Simulation summary

According to r2SCAN, Ti5Co2 [C2/c, no. 15] has a real permittivity ε′ at 633 nm of 5.0 and an imaginary part of the relative permittivity at 633 nm of 26.